First-principles data

Lu₅Si₃ (space group P6₃/mcm, hexagonal); optB86b-vdW; cell volume V (16 atoms) 352.5 Å³
Ni₂Au₂Sn₃ (space group Amm2, orthorhombic); PET-OMat-S (machine-learned potential); cell volume V (Z = 2) 273.7 Å³
LaMnO₃ (space group Pm-3m, cubic); GGA-PBE; cell volume V (5 atoms) 59.34 Å³
ZrHfMo (space group P3m1, trigonal); HSE; cell volume V 59.15 Å³; number of atoms in the cell 3; volume per atom 19.72 Å³
LaGe₂TaO₈ (space group I-4, tetragonal); PET-MAD-S 1.6 (machine-learned potential); cell volume V 271.1 Å³; number of formula units Z 2
AuPd (space group I4₁/amd, tetragonal); PET-MAD-S 1.6 (machine-learned potential); cell volume V 130.4 Å³; number of formula units Z 4
GaAlSb₂ (space group P3m1, trigonal); LDA; cell volume V 336.0 Å³; number of atoms in the cell 12; volume per atom 28.00 Å³
Pt₂PbSn (space group P-6m2, hexagonal); GGA-PBEsol; cell volume V 83.68 Å³; number of formula units Z 1; volume per atom 20.92 Å³
GaAlN₂ (space group P3m1, trigonal); GGA-PBE; cell volume V 44.80 Å³; number of formula units Z 1
Sc3Se2S (space group Immm); r2SCAN+SOC; cell volume V 234.2 Å³; number of formula units Z 2
LaLu3Zr4O14 (space group R-3m); SevenNet-l3i5 (machine-learned potential); cell volume V (hexagonal axes, Z = 3) 888.1 Å³; volume per atom 13.46 Å³
ZnSn3O4 (space group P4mm); rev-vdW-DF2; cell volume V (Z = 1) 141.5 Å³